DFT results

At the r²SCAN+U level, Ca5Y3Mn3Ti5O24 (space group P1) shows a conventional cell volume (40 atoms) of 449.2 Å³ and a volume per atom of 11.23 Å³.